Computed values

[Boltzmann equation in r2SCAN] Mg1 S5 Zn4 [I-4, tetragonal], temperature: 300, grain: 20: mean lattice thermal conductivity at 300 K by the Boltzmann equation in r2SCAN = 20.42 W/(m K), lattice thermal conductivity in its worst direction at 300 K by the Boltzmann equation in r2SCAN = 19.72 W/(m K), ratio of the best direction's lattice thermal conductivity to the worst's at 300 K by the Boltzmann equation in r2SCAN = 1.05, mean width of the phonons, as a share of their frequency, at 300 K by the Boltzmann equation in r2SCAN = 1.47 %, share of the lattice thermal conductivity that is tunnelling between modes at 300 K by the Boltzmann equation in r2SCAN = 0.79 %, mean lattice thermal conductivity in r2SCAN at 300 K in grains of 20 nm = 2.59 W/(m K)
[Boltzmann equation in r2SCAN+rVV10] Bi1 Cd1 I2 [P-3m1, trigonal], temperature: 300: mean lattice thermal conductivity at 300 K by the Boltzmann equation in r2SCAN = 0.92 W/(m K), lattice thermal conductivity in its worst direction at 300 K by the Boltzmann equation in r2SCAN = 0.25 W/(m K), ratio of the best direction's lattice thermal conductivity to the worst's at 300 K by the Boltzmann equation in r2SCAN = 4.94, mean width of the phonons, as a share of their frequency, at 300 K by the Boltzmann equation in r2SCAN = 5.50 %, share of the lattice thermal conductivity that is tunnelling between modes at 300 K by the Boltzmann equation in r2SCAN = 8.00 %
[Boltzmann equation in r2SCAN] Hf1 O6 Ta3 [R-3, rhombohedral], temperature: 300: mean lattice thermal conductivity at 300 K by the Boltzmann equation in r2SCAN = 12.83 W/(m K), lattice thermal conductivity in its worst direction at 300 K by the Boltzmann equation in r2SCAN = 12.16 W/(m K), ratio of the best direction's lattice thermal conductivity to the worst's at 300 K by the Boltzmann equation in r2SCAN = 1.16, mean width of the phonons, as a share of their frequency, at 300 K by the Boltzmann equation in r2SCAN = 0.91 %, share of the lattice thermal conductivity that is tunnelling between modes at 300 K by the Boltzmann equation in r2SCAN = 1.47 %